Calculated properties

formula & symmetry & functional & computed G₀W₀ quasiparticle gap (excitonic effects neglected) [eV] \\
\hline
C₁₂H₈N₄S₂ & P2₁/c & G₀W₀@r²SCAN, before the exciton & 1.75 \\